First-principles data

r²SCAN+rVV10 gives La3ZrSb5 [P6_3/mcm] a cell volume of 512.3 Å³ and a number of atoms in the cell of 18.